crystal, space group, functional, remark, excess enthalpy over a mechanical mixture of Immm Sc₂ZrPt₃ and Immm Sc₂ZrPd₃ [meV per atom]
Sc2ZrPdPt2, C2/c, r²SCAN, doubtful: the cell and its end members may not have kept one structure, 1.240